DFT results

Crystal & Symmetry & Theory & Result \\
\hline
SnSiO$_{4}$ & C2 & SevenNet-l3i5 (machine-learned potential) & unit cell volume 478.6 Å³; number of formula units Z 4 \\
CaNaSb & Pnma & r2SCAN meta-GGA & cell volume V (Z = 4) 378.5 Å³ \\